Simulation summary

Compound  Space group  Functional  Remark  Result
Ag-Zn compound Ag4Zn3  P6/mmm  r2SCAN  -  conventional cell volume 112.6 Å³; number of formula units Z 1
Rb3KAu2Sb2  Pm  r²SCAN+rVV10  -  conventional cell volume 285.3 Å³; number of formula units Z 1
scandium aluminum oxide Sc3AlO  Pm-3m  r2SCAN  -  conventional cell volume (Z = 1) 83.50 Å³
cadmium zinc sulfide Cd4ZnS5  R3m  PBEsol  -  conventional cell volume (hexagonal axes) 709.6 Å³; number of formula units Z 3
calcium cerium plutonium nitride CaCe2PuN4  Imma  r2SCAN  -  conventional cell volume 507.8 Å³; number of atoms in the cell 32; volume per atom 15.87 Å³
Hf2GeSiO8  I-4  PBE  -  conventional cell volume 245.2 Å³; number of formula units Z 2
BiPCr2O6  R3  PET-OMat-S (machine-learned potential)  not the ground state  conventional cell volume (hexagonal axes, 30 atoms) 384.5 Å³
L12 InAg3  -  HSE06  -  conventional cell volume 74.64 Å³; number of atoms in the cell 4; volume per atom 18.66 Å³
rock-salt PbSe  Fm-3m  PBE  -  conventional cell volume 240.1 Å³; number of atoms in the cell 8
magnesium zinc sulfide MgZnS2  P-4m2  PET-OMat-S (machine-learned potential)  -  conventional cell volume 86.57 Å³; number of formula units Z 1
hexagonal Li3Sb  P63/mmc  SevenNet-l3i5 (machine-learned potential)  -  conventional cell volume 159.8 Å³; number of atoms in the cell 8
GePbCSn  P-4m2  LDA  -  conventional cell volume (8 atoms) 172.5 Å³
CeRb2Br4F2  C2/m  r2SCAN  -  conventional cell volume 604.4 Å³; number of atoms in the cell 18
zirconium iridium silicide ZrIr2Si2  I4/mmm  PBEsol  -  conventional cell volume (Z = 2) 153.0 Å³
La-Co-In compound La9Co2In3  P-3m1  r2SCAN  -  conventional cell volume (Z = 1) 437.2 Å³; volume per atom 31.23 Å³
ordered Mo0.25W0.75Pt2  C2/m  EAM (force field)  -  conventional cell volume (24 atoms) 381.8 Å³; volume per atom 15.91 Å³
MnScTiO5  P-1  r²SCAN+U  -  conventional cell volume (16 atoms) 175.0 Å³
yttrium gallium telluride YGaTe3  Cmc21  r²SCAN+D3(BJ)  -  conventional cell volume (Z = 4) 680.4 Å³
calcium nickel silicide CaNi4Si2  I4/mcm  r2SCAN  -  conventional cell volume 373.0 Å³; number of atoms in the cell 28; volume per atom 13.32 Å³
CeO2  I41/amd  PBEsol  -  conventional cell volume (Z = 4) 212.0 Å³; volume per atom 17.67 Å³
Fe2GeSi  P4/mmm  r2SCAN  -  conventional cell volume (4 atoms) 43.64 Å³
Mn2O5P  Pnma  r²SCAN+U  -  conventional cell volume 379.2 Å³; number of atoms in the cell 32
YAlO3  Pnma  PBE  -  conventional cell volume 208.8 Å³; number of atoms in the cell 20
Ca2Au2Pb  P4/mbm  PBE  -  conventional cell volume 256.6 Å³; number of atoms in the cell 10
strontium indium aluminum selenide SrInAlSe4  P4/nbm  PBEsol  -  conventional cell volume (Z = 2) 388.8 Å³
Mg5Zn  P-6m2  LAK  -  conventional cell volume 126.0 Å³; number of formula units Z 1
CaFe2O4-type Cr2NaO4  -  r²SCAN+U  -  conventional cell volume (Z = 4) 273.0 Å³
cesium niobium bromide CsNbBr6  R-3  PBE  -  conventional cell volume (hexagonal axes) 931.0 Å³; number of atoms in the cell 24
titanium zirconium tin arsenide TiZrSn2As2  P4mm  HSE06  -  conventional cell volume 123.2 Å³; number of atoms in the cell 6
gold silver germanide Au6Ag2Ge  Cmmm  r2SCAN  -  conventional cell volume (Z = 2) 322.3 Å³; volume per atom 17.90 Å³
thallium tantalum niobium selenide Tl6TaNbSe8  P-43m  PBE  -  conventional cell volume 522.5 Å³; number of formula units Z 1; volume per atom 32.66 Å³
Th6Mn23-type Fe23Zr6  -  r2SCAN  -  conventional cell volume (116 atoms) 1622 Å³